First-principles data

Crystal; Space group; Functional; Result
Ga2 Mn1; P4/mmm, no. 123; r2SCAN; "color coordinate L* 72; color coordinate a* -1; CIE b* -7; metric chroma C*_ab 7"
As3 Ba8 Br4 Rh1; R3̄m, no. 166; r2SCAN+rVV10; average volume per atom 37.1 A^3/atom